Calculated properties

- AgAuCdSiS₄ (I-4, #82): r2SCAN+SOC unit-cell volume (16 atoms) 351.7 Å³